First-principles data

Q: What does PET-OMat-S (machine-learned potential) give for tetragonal Au3GaSb2 (I4/mmm)?
A: The conventional cell volume is 276.7 Å³ and the number of formula units Z is 2.

Task: estimate the r²SCAN result for orthorhombic BaCa2Zn11 (Immm).
Answer: cell volume V (28 atoms) 529.7 Å³ and volume per atom 18.92 Å³

Q: What does LDA give for In2NAs (R3m)?
A: The cell volume V (hexagonal axes) is 253.0 Å³ and the number of atoms in the cell is 12.

Task: estimate the PET-OMat-S+D3(BJ) (machine-learned potential) result for 4H-zinc sulfide.
Answer: volume of the unit cell 155.7 Å³ and number of formula units Z 4

Q: What does LAK give for CuAu-type InGaP2?
A: The unit-cell volume is 95.05 Å³ and the number of formula units Z is 1.

Task: estimate the PBEsol result for monoclinic BaSr4N2S2 (C2/m).
Answer: cell volume V 454.6 Å³, number of formula units Z 2 and volume per atom 25.25 Å³

Q: What does r²SCAN give for orthorhombic CoRuO4 (Cmmm)?
A: The cell volume V (Z = 2) is 113.6 Å³ and the volume per atom is 9.470 Å³.

Q: What does PET-OMat-S (machine-learned potential) give for MgCu2-type YPt2?
A: The unit cell volume is 454.3 Å³, the number of atoms in the cell is 24 and the volume per atom is 18.93 Å³.

Task: estimate the PET-OMat-S (machine-learned potential) result for CaCo2Ga2 (I4/mmm).
Answer: conventional cell volume 168.7 Å³ and number of atoms in the cell 10

Q: What does MS2 give for tetragonal W2Au3Zn (P4/mmm)?
A: The conventional cell volume is 93.59 Å³, the number of formula units Z is 1 and the volume per atom is 15.60 Å³.

Task: estimate the r²SCAN result for orthorhombic SrCuSn2 (Cmcm).
Answer: volume of the unit cell (16 atoms) 407.5 Å³ and volume per atom 25.47 Å³

Q: What does PBEsol give for Nb2Rh (I4/mcm)?
A: The cell volume (Z = 4) is 200.7 Å³.